Li3BN2 (P2_1/c) by HSE06 -> unit cell volume (24 atoms) 222.0 Å³, volume per atom 9.250 Å³
Ba5Ag2Zn5 (C2/m) by r2SCAN -> unit cell volume 786.5 Å³, number of formula units Z 2, volume per atom 32.77 Å³
TiRuNiSi2 (I-4m2) by PET-OMat-S (machine-learned potential) -> unit cell volume 140.8 Å³, number of formula units Z 2
PtNiSi (P4/nmm) by r2SCAN -> unit cell volume (6 atoms) 75.90 Å³
Pb3Cd2Se2Te3 (Immm) by MACE-MPA-0 (machine-learned potential) -> unit cell volume 615.0 Å³, number of atoms in the cell 20, volume per atom 30.75 Å³
MgCoO2 (P4/mmm) by BLYP (remark: not the ground state) -> unit cell volume 38.65 Å³, number of atoms in the cell 4, volume per atom 9.663 Å³
Ge2Se3S (I212121) by r²SCAN+rVV10 -> unit cell volume 608.4 Å³, number of formula units Z 4, volume per atom 25.35 Å³
Mg2ScWS3O3 (P1) by WC -> unit cell volume (10 atoms) 157.4 Å³, volume per atom 15.74 Å³
Ti3Au (P4/mmm) by r2SCAN -> unit cell volume (4 atoms) 68.14 Å³
V2CrIr9 (P4/mmm) by HSE06 -> unit cell volume 164.2 Å³, number of atoms in the cell 12
CsInCl2 (Cmcm) by r2SCAN -> unit cell volume 571.0 Å³, number of formula units Z 4
GdSi62N (R3m) by r2SCAN -> unit cell volume (hexagonal axes, 192 atoms) 3852 Å³
GeSb2Se4 (R3m) by LDA -> unit cell volume (hexagonal axes) 509.9 Å³, number of formula units Z 3
scheelite HfGeO4 by HSE06 -> unit cell volume (Z = 4) 247.4 Å³, volume per atom 10.31 Å³
In3AlSb4 (P3m1) by HISS+SOC -> unit cell volume 263.6 Å³, number of formula units Z 1, volume per atom 32.95 Å³
Mg2CdSeS2 (Cmc2_1) by HSE06 -> unit cell volume (24 atoms) 592.1 Å³
ZnTe (P42/mnm) by PBEsol -> unit cell volume 235.4 Å³, number of atoms in the cell 8
TiCr2S6 (C2/m) by r²SCAN+rVV10 -> unit cell volume (18 atoms) 321.2 Å³
Y2O3 (P-421c) by PBEsol -> unit cell volume (Z = 4) 350.8 Å³
Hg2WO4 (C2/c) by HSE06 -> unit cell volume 485.8 Å³, number of formula units Z 4, volume per atom 17.35 Å³
TaSbO5 (I4mm) by PET-OMAD-S (machine-learned potential) -> unit cell volume 258.5 Å³, number of atoms in the cell 14, volume per atom 18.47 Å³
Pb4C3Ge (P-4m2) by PBEsol -> unit cell volume (8 atoms) 171.7 Å³
AlPTe3Se (P1) by r²SCANh -> unit cell volume (6 atoms) 194.1 Å³
ordered Mg0.5Cd0.5Se (P1) by WC -> unit cell volume (8 atoms) 215.5 Å³